Computed values

neptunium(V) fluoride (C2/c, no. 15) / r2SCAN+rVV10 / effective density of states for holes at room temperature: 8.6e+20 per cm³ / energy separation to the next valence band of the same spin: 0.00 eV / absolute energy difference between the majority- and minority-spin VBMs: 2.40 eV
Tl<sub>3</sub>U<sub>2</sub>VS<sub>6</sub> (C2/m, no. 12) / DFT-r2SCAN / effective density of states for holes at room temperature: 2.7e+19 per cm³ / energy separation to the next valence band of the same spin: 0.28 eV / absolute energy difference between the majority- and minority-spin VBMs: 1.65 eV
HfNb<sub>3</sub>(PO<sub>4</sub>)<sub>6</sub> (R3, no. 146) / DFT-r2SCAN / effective density of states for holes at room temperature: 5.2e+20 per cm³
Rb<sub>3</sub>TaF<sub>7</sub> (Cm, no. 8) / DFT-r2SCAN / effective density of states for holes at room temperature: 1.3e+21 per cm³